sodium cuprate(III) (C2/m, No. 12) was studied in r2SCAN, where its electron mass (along b) equals 0.52 m_e, its electron mass (at 6° from the normal to the ab plane) equals 0.85 m_e and its electron mass (at 6° from a) equals 5.8 m_e.